When Sc2Pt2Ga3Sn in Cm is calculated with DFT-r2SCAN, the real relative permittivity (n² − k²) at 633 nm is 2.6 and the Im(ε) at 633 nm is 24.

We ran DFT-r2SCAN on orthorhombic CeNi₄Al in Cmmm and found that its real relative permittivity (n² − k²) at 633 nm is -7.3 and its Im(ε) at 633 nm is 21.